First-principles data

DFT (r2SCAN) gives In1 K1 S1 Te1 (Cc) (on the lattice of AgInSTe) a lowest zone-centre optic mode frequency (negative when imaginary) of 50.03 cm⁻¹.
DFT-PBEsol predicts that gadolinium oxychloride (P4/nmm) has a lowest zone-centre optic mode frequency (negative when imaginary) of -183.1 cm⁻¹.
DFT (LDA) gives Al2 As3 Ga2 Sb1 (Pmm2) (+1.5% biaxial strain in the (001) plane) a lowest zone-centre optic mode frequency (negative when imaginary) of 52.74 cm⁻¹.
GFN1-xTB (tight binding) gives Ge9 Si7 (P3m1) a lowest zone-centre optic mode frequency (negative when imaginary) of 30.74 cm⁻¹.